[DFT (PBEsol)] Sc2Te, slab cut parallel to the (100) plane, ~8 Å thick, outermost Sc replaced by Hf: work function = 3.81 eV
[DFT (r2SCAN)] TmIr2 in Fd-3m, cubic, (111) slab, outermost layer a half-occupied layer of Tm, subsurface Ir: work function = 3.86 eV
[DFT (r2SCAN)] ScMgCu4 in F-43m, cubic, (100) slab: work function = 3.94 eV
[DFT (r2SCAN)] Sc2NiGeSi in C2/m, monoclinic, (20-1) slab, outermost layer Sc, subsurface Si: work function = 3.20 eV